At the LDA level, Na4C4P3N (Fmm2, orthorhombic) (ordered C2 structure) (remark: doubtful: it includes the strain energy of another functional's geometry) shows an energy relative to the ordered Fmm2 structure of 3.331 meV/atom.